| crystal | symmetry | functional | result |
|---|---|---|---|
| famatinite Cu3SbS4 | I-42m | PET-MAD-S 1.6 (machine-learned potential) | cell volume V (Z = 2) 309.9 Å³ |
| hexagonal Zr2Mo3C5 | P63/mmc | r²SCAN | conventional cell volume 223.6 Å³; number of atoms in the cell 20 |
| orthorhombic FrSF5 | Pnma | r²SCAN | conventional cell volume 556.4 Å³; number of formula units Z 4 |
| V2W | I4/mmm | r2SCAN+rVV10 | volume of the conventional unit cell (6 atoms) 84.14 Å³ |